| Compound | Symmetry | Functional | Result |
|---|---|---|---|
| V3B2O8 | R3m | PBE | cell volume V (hexagonal axes, 39 atoms) 328.0 Å³ |
| Li2MnF6 | P-3m1 | PBEsol | volume of the conventional unit cell 273.8 Å³; number of atoms in the cell 27 |
| Ho2CuGe3 | P3m1 | r2SCAN | unit cell volume (6 atoms) 118.4 Å³; volume per atom 19.73 Å³ |
| B2PAs | P-4m2 | MACE-MPA-0 (machine-learned potential) | volume of the conventional unit cell 50.86 Å³; number of formula units Z 1 |
| LaLuSi2O7 | C2 | PBEsol | unit-cell volume 294.4 Å³; number of atoms in the cell 22 |
| Ta2W2CN3 | Pm | MACE-MPA-0 (machine-learned potential) | unit cell volume 84.40 Å³; number of atoms in the cell 8 |
| CaPd2P2 | I4/mmm | r2SCAN | cell volume (10 atoms) 166.6 Å³ |
| TaAsP | C2/m | MACE-MPA-0 (machine-learned potential) | unit cell volume 202.8 Å³; number of atoms in the cell 12; volume per atom 16.90 Å³ |
| VSnO4 | Cmmm | PET-OMat-S (machine-learned potential) | cell volume (Z = 2) 137.4 Å³; volume per atom 11.45 Å³ |
| Ca2Y2AgAuTe6 | Amm2 | PET-MAD-S 1.6 (machine-learned potential) | cell volume (24 atoms) 707.6 Å³; volume per atom 29.48 Å³ |
| Ti8Si7Ge | Fmmm | PET-MAD-S 1.6 (machine-learned potential) | cell volume 940.2 Å³; number of formula units Z 4; volume per atom 14.69 Å³ |
| CeCo4B4-type YRh4B4 | - | r2SCAN | cell volume 209.0 Å³; number of formula units Z 2 |